TiSHCl (No. 160); PBEsol+DMFT; largest lasting moment of a d shell in the paramagnet 0.057 μB; largest instantaneous moment of a d shell 1.490 μB
Y$_{2}$W$_{2}$C$_{3}$ (No. 12); r2SCAN; reflectance (450 nm) 38 %; reflectance (550 nm) 42 %; reflectance (633 nm) 45 %; reflectance (650 nm) 46 %
SrFe2O4 (Imma); HSE06; bulk modulus 145 GPa
Sr(PF$_{6}$)$_{2}$ (No. 115); r²SCAN+rVV10; shear modulus 6.2 GPa; Young's modulus 16.6 GPa; Poisson ratio 0.34; density 3.07 g/cm³; hydrostatic bulk modulus 17.6 GPa; universal anisotropy index 2.0